* SrSnTa2O7 (space group I-4m2, tetragonal), conduction-band electrons: r2SCAN+SOC (remark: The undoped crystal's own electrons and holes change the coefficient by 10 μV/K or more up to 10¹⁹ per cm³ at 900 K, and the second set's often at heavier doping and lower temperature too. Those values hang on the gap, and on giving electrons and holes the same relaxation time. r2SCAN usually makes a gap too narrow. HSE06 gives these bands a gap of 1.33 eV) Seebeck coefficient at 900 K and a carrier concentration of 1e+18 cm⁻³ -338 μV K⁻¹, Seebeck coefficient at 900 K and a carrier concentration of 1e+19 cm⁻³ -395 μV K⁻¹, Seebeck coefficient at 900 K and a carrier concentration of 1e+20 cm⁻³ -215 μV K⁻¹, Seebeck coefficient at 900 K and a carrier concentration of 1e+21 cm⁻³ -55 μV K⁻¹
* BiInWO6 (space group P-31c, trigonal), conduction-band electrons: r2SCAN+SOC Seebeck coefficient at 900 K and a carrier concentration of 1e+18 cm⁻³ -675 μV K⁻¹, Seebeck coefficient at 900 K and a carrier concentration of 1e+19 cm⁻³ -477 μV K⁻¹, Seebeck coefficient at 900 K and a carrier concentration of 1e+20 cm⁻³ -282 μV K⁻¹, Seebeck coefficient at 900 K and a carrier concentration of 1e+21 cm⁻³ -106 μV K⁻¹